With DFT-r2SCAN, we obtain for Y2WCoSi2C (Cm) a ρλ along the worst axis of 25.0 ×10⁻¹⁶ Ω m².
Calculations on Zr4BiSbAs2 (P-6m2) with DFT-r2SCAN yield a ρλ along the worst axis of 56.8 ×10⁻¹⁶ Ω m².
With r2SCAN+rVV10, we obtain for ZnSiP (Cm) a ρλ along the worst axis of 674 ×10⁻¹⁶ Ω m².
With DFT-r2SCAN, we obtain for Y2Rh3Zn (R-3m) a ρλ along the worst axis of 15.0 ×10⁻¹⁶ Ω m².
Calculations on VRhIr (Cmcm) with DFT-r2SCAN yield a ρλ along the worst axis of 13.7 ×10⁻¹⁶ Ω m².
Calculations on SrCu4Ga4 (I4/m) with DFT-r2SCAN yield a ρλ along the worst axis of 46.5 ×10⁻¹⁶ Ω m².
With DFT-r2SCAN, we obtain for Sr3ZnGa3 (C2/m) a ρλ along the worst axis of 43.5 ×10⁻¹⁶ Ω m².
Calculations on Pd6CuTe (C2/m) with DFT-r2SCAN yield a ρλ along the worst axis of 21.9 ×10⁻¹⁶ Ω m².
Calculations on Sc3Hf2Sb3 (P63/mcm) with DFT-r2SCAN yield a ρλ along the worst axis of 28.2 ×10⁻¹⁶ Ω m².
Calculations on Y4CuBi (P21/m) with DFT-r2SCAN yield a ρλ along the worst axis of 47.2 ×10⁻¹⁶ Ω m² and a spin polarisation of the current of -7 %.
With DFT-r2SCAN, we obtain for Sc6PtAg5 (Immm) a ρλ along the worst axis of 17.3 ×10⁻¹⁶ Ω m².
Calculations on Tl3BiPo (P21/m) with r2SCAN+rVV10 yield a ρλ along the worst axis of 298 ×10⁻¹⁶ Ω m².
Calculations on SrMg2Zn2Si2 (R-3m) with DFT-r2SCAN yield a ρλ along the worst axis of 72.7 ×10⁻¹⁶ Ω m².
With DFT-r2SCAN, we obtain for ScIn4 (I4/m) a ρλ along the worst axis of 11.4 ×10⁻¹⁶ Ω m².
With DFT-r2SCAN, we obtain for LaY4Cu5 (P4/mmm) a ρλ along the worst axis of 17.6 ×10⁻¹⁶ Ω m².
With DFT-r2SCAN, we obtain for CrCo2Pd6 (Fmmm) a ρλ along the worst axis of 12.5 ×10⁻¹⁶ Ω m² and a spin polarisation of the current of 26 %.
With DFT-r2SCAN, we obtain for Ba6RhAg2Au (P21/c) a ρλ along the worst axis of 65.8 ×10⁻¹⁶ Ω m².
With DFT-r2SCAN, we obtain for ordered Ba0.75Ca0.25Pd2 (R3m) a ρλ along the worst axis of 46.9 ×10⁻¹⁶ Ω m².
Calculations on Ni2IrPd (P4/mmm) with DFT-r2SCAN yield a ρλ along the worst axis of 40.4 ×10⁻¹⁶ Ω m².
With DFT-r2SCAN, we obtain for Yb5Pt2 (C2/c) a ρλ along the worst axis of 44.0 ×10⁻¹⁶ Ω m².
Calculations on Y2SbTe (R3m) with r2SCAN+rVV10 yield a ρλ along the worst axis of 56.8 ×10⁻¹⁶ Ω m².
Calculations on Ti5MoIn2 (I4/mmm) with DFT-r2SCAN yield a ρλ along the worst axis of 37.4 ×10⁻¹⁶ Ω m².
Calculations on Sr2MgAl3Ge4 (P-4m2) with DFT-r2SCAN yield a ρλ along the worst axis of 111 ×10⁻¹⁶ Ω m².
Calculations on TiTaPt6 (P4/mmm) with DFT-r2SCAN yield a ρλ along the worst axis of 19.1 ×10⁻¹⁶ Ω m².
With DFT-r2SCAN, we obtain for Ca4PdAu3 (I4/mmm) a ρλ along the worst axis of 11.1 ×10⁻¹⁶ Ω m².
Calculations on Sr3Ga4Ge2 (C2/m) with DFT-r2SCAN yield a ρλ along the worst axis of 40.6 ×10⁻¹⁶ Ω m².
With DFT-r2SCAN, we obtain for PdCu2Al4 (I4/mmm) a ρλ along the worst axis of 13.0 ×10⁻¹⁶ Ω m².
Calculations on Y4InTe2 (Cmcm) with r2SCAN+rVV10 yield a ρλ along the worst axis of 59.7 ×10⁻¹⁶ Ω m².
Calculations on Cu3FeS4 (I-42m) with DFT-r2SCAN yield a ρλ along the worst axis of 19.8 ×10⁻¹⁶ Ω m² and a spin polarisation of the current of 98 %.
With DFT-r2SCAN, we obtain for RuB2 (Pmmn) a ρλ along the worst axis of 26.4 ×10⁻¹⁶ Ω m².
With DFT-r2SCAN, we obtain for Zr3RhPt2Al3 (P-62m) a ρλ along the worst axis of 52.2 ×10⁻¹⁶ Ω m².
Calculations on Ni5PdAl6 (Cmmm) with DFT-r2SCAN yield a ρλ along the worst axis of 8.63 ×10⁻¹⁶ Ω m².